{"compound": "Ag(111)–1L MoTe2 interface", "method": "r²SCAN+rVV10", "energy per unit area to separate the interface into unrelaxed slabs [J/m^2]": 0.785, "height of the monolayer above the substrate surface [Å]": 2.814, "WF of the contact [eV]": 4.304}
{"compound": "Pt(111)–1L ZrS2 interface", "method": "r²SCAN+rVV10", "energy per unit area to separate the interface into unrelaxed slabs [J/m^2]": 1.31, "height of the monolayer above the substrate surface [Å]": 2.17, "WF of the contact [eV]": 5.84, "vacuum level (VL) shift due to the added sheet [eV]": -0.311}
{"compound": "VTe2–1L WSi2N4 interface", "method": "r²SCAN+rVV10", "energy per unit area to separate the interface into unrelaxed slabs [J/m^2]": 0.300, "height of the monolayer above the substrate surface [Å]": 3.602, "WF of the contact [eV]": 4.698, "vacuum level (VL) shift due to the added sheet [eV]": -0.143}
{"compound": "Ti(10-11)–1L WSSe (Se side down) interface", "method": "r²SCAN+rVV10", "energy per unit area to separate the interface into unrelaxed slabs [J/m^2]": 1.686, "height of the monolayer above the substrate surface [Å]": 2.153, "WF of the contact [eV]": 4.045, "vacuum level (VL) shift due to the added sheet [eV]": 0.777}
{"compound": "NbSe2–1L MoSSe (Se side down) interface", "method": "r²SCAN+rVV10", "energy per unit area to separate the interface into unrelaxed slabs [J/m^2]": 0.310, "height of the monolayer above the substrate surface [Å]": 3.42, "WF of the contact [eV]": 5.76, "vacuum level (VL) shift due to the added sheet [eV]": 0.359}
{"compound": "monolayer GeSe on Ir(100)", "method": "r²SCAN+rVV10", "remark": "the sheet didn't stay whole", "energy per unit area to separate the interface into unrelaxed slabs [J/m^2]": 3.649, "WF of the contact [eV]": 5.743, "vacuum level (VL) shift due to the added sheet [eV]": -1.754}
{"compound": "NbC(100)–1L PtSe2 interface", "method": "r²SCAN+rVV10", "energy per unit area to separate the interface into unrelaxed slabs [J/m^2]": 1.007, "height of the monolayer above the substrate surface [Å]": 2.771, "WF of the contact [eV]": 3.700, "vacuum level (VL) shift due to the added sheet [eV]": 0.936}
{"compound": "monolayer MoTe2 on HfTe2", "method": "r²SCAN+rVV10", "energy per unit area to separate the interface into unrelaxed slabs [J/m^2]": 0.264, "height of the monolayer above the substrate surface [Å]": 3.761, "WF of the contact [eV]": 4.876, "vacuum level (VL) shift due to the added sheet [eV]": -0.098}
{"compound": "Ti(0001)–1L ZrS3 interface", "method": "r²SCAN+rVV10", "remark": "the sheet didn't stay whole", "energy per unit area to separate the interface into unrelaxed slabs [J/m^2]": 6.76, "height of the monolayer above the substrate surface [Å]": 1.67, "WF of the contact [eV]": 4.61, "vacuum level (VL) shift due to the added sheet [eV]": 0.0563}
{"compound": "1T-TaS2–1L WSSe (S side down) interface", "method": "r²SCAN+rVV10", "energy per unit area to separate the interface into unrelaxed slabs [J/m^2]": 0.309, "height of the monolayer above the substrate surface [Å]": 3.24, "WF of the contact [eV]": 5.19}
{"compound": "Nb2CS2–1L InSe interface", "method": "r²SCAN+rVV10", "energy per unit area to separate the interface into unrelaxed slabs [J/m^2]": 0.257, "height of the monolayer above the substrate surface [Å]": 3.31, "WF of the contact [eV]": 5.88, "vacuum level (VL) shift due to the added sheet [eV]": -0.243}
{"compound": "monolayer BiOI on RuO2(110)", "method": "r²SCAN+rVV10", "energy per unit area to separate the interface into unrelaxed slabs [J/m^2]": 0.415, "height of the monolayer above the substrate surface [Å]": 2.353, "WF of the contact [eV]": 5.489, "vacuum level (VL) shift due to the added sheet [eV]": -0.442}
{"compound": "monolayer WSe2 on Pt(100)", "method": "r²SCAN+rVV10", "energy per unit area to separate the interface into unrelaxed slabs [J/m^2]": 1.32, "height of the monolayer above the substrate surface [Å]": 2.42, "WF of the contact [eV]": 5.79, "vacuum level (VL) shift due to the added sheet [eV]": -1.28}
{"compound": "Pt3Sn(111)–1L MoSi2N4 interface", "method": "r²SCAN+rVV10", "energy per unit area to separate the interface into unrelaxed slabs [J/m^2]": 0.502, "height of the monolayer above the substrate surface [Å]": 3.169, "WF of the contact [eV]": 5.230, "vacuum level (VL) shift due to the added sheet [eV]": -1.034}
{"compound": "Pd(110)–1L MoTe2 interface", "method": "r²SCAN+rVV10", "energy per unit area to separate the interface into unrelaxed slabs [J/m^2]": 1.70, "height of the monolayer above the substrate surface [Å]": 2.22, "WF of the contact [eV]": 4.80}
{"compound": "Mg(10-10)–1L WSi2N4 interface", "method": "r²SCAN+rVV10", "energy per unit area to separate the interface into unrelaxed slabs [J/m^2]": 0.235, "height of the monolayer above the substrate surface [Å]": 3.495, "WF of the contact [eV]": 3.678, "vacuum level (VL) shift due to the added sheet [eV]": -0.380}
{"compound": "monolayer PbI2 on Au(110)", "method": "r²SCAN+rVV10", "energy per unit area to separate the interface into unrelaxed slabs [J/m^2]": 0.460, "height of the monolayer above the substrate surface [Å]": 2.682, "WF of the contact [eV]": 5.048, "vacuum level (VL) shift due to the added sheet [eV]": -0.716}
{"compound": "Ir(111)–1L ZrS2 interface", "method": "r²SCAN+rVV10", "remark": "the sheet didn't stay whole", "energy per unit area to separate the interface into unrelaxed slabs [J/m^2]": 2.029, "height of the monolayer above the substrate surface [Å]": 2.22, "WF of the contact [eV]": 5.628, "vacuum level (VL) shift due to the added sheet [eV]": -0.454}
{"compound": "Al(111)–1L PtS2 interface", "method": "r²SCAN+rVV10", "energy per unit area to separate the interface into unrelaxed slabs [J/m^2]": 0.700, "height of the monolayer above the substrate surface [Å]": 2.43, "WF of the contact [eV]": 4.08, "vacuum level (VL) shift due to the added sheet [eV]": 1.05}
{"compound": "CuZn(110)–1L WS2 interface", "method": "r²SCAN+rVV10", "energy per unit area to separate the interface into unrelaxed slabs [J/m^2]": 0.503, "height of the monolayer above the substrate surface [Å]": 2.60, "WF of the contact [eV]": 4.74, "vacuum level (VL) shift due to the added sheet [eV]": -0.335}
{"compound": "Os(0001)–1L Bi2Se3 interface", "method": "r²SCAN+rVV10", "remark": "the sheet didn't stay whole", "energy per unit area to separate the interface into unrelaxed slabs [J/m^2]": 3.675, "height of the monolayer above the substrate surface [Å]": 2.175, "WF of the contact [eV]": 5.486, "vacuum level (VL) shift due to the added sheet [eV]": -0.274}
{"compound": "Tl(0001)–1L Bi2Te3 interface", "method": "r²SCAN+rVV10", "energy per unit area to separate the interface into unrelaxed slabs [J/m^2]": 0.471, "height of the monolayer above the substrate surface [Å]": 3.09, "WF of the contact [eV]": 3.61, "vacuum level (VL) shift due to the added sheet [eV]": 0.583}
{"compound": "Pd(100)–1L SnS interface", "method": "r²SCAN+rVV10", "remark": "the sheet didn't stay whole", "energy per unit area to separate the interface into unrelaxed slabs [J/m^2]": 2.611, "height of the monolayer above the substrate surface [Å]": 2.004, "WF of the contact [eV]": 5.170, "vacuum level (VL) shift due to the added sheet [eV]": -1.141}
{"compound": "monolayer MoSSe (S side down) on In(001)", "method": "r²SCAN+rVV10", "energy per unit area to separate the interface into unrelaxed slabs [J/m^2]": 0.445, "height of the monolayer above the substrate surface [Å]": 3.066, "WF of the contact [eV]": 4.087, "vacuum level (VL) shift due to the added sheet [eV]": -0.099}